DFT results

1. KScS2 (R-3m): r2SCAN hole effective mass mh* in the (001) plane 0.52 mₑ, mh* along c 4.7 mₑ